In2Te (No. 129)
functional: the RPA on the volume (on r²SCAN's orbitals)
V0 (RPA): 29.71 A^3/atom

Be2PN3 (Cmc21)
functional: the RPA on the volume (on r²SCAN's orbitals)
V0 (RPA): 7.81 A^3/atom